Calculated properties

* BeNaF₃ (space group #9): r²SCAN+rVV10 net magnetic moment 0.0 μB/atom
* NdTaO4 (space group Cmc21): r²SCAN density 8.05 g/cm³, energy above competing phases 44 meV/atom